First-principles data

Q: What does r2SCAN+U give for monoclinic Mn₂LiF₇ in C2/c?
A: The calculated minimum vertical gap between the valence and conduction bands is 1.65 eV.

Q: What does r2SCAN give for rhombohedral In₂Pd₇Sr₃ in R3̄m?
A: The density of states at the Fermi level is 0.40 per eV per atom.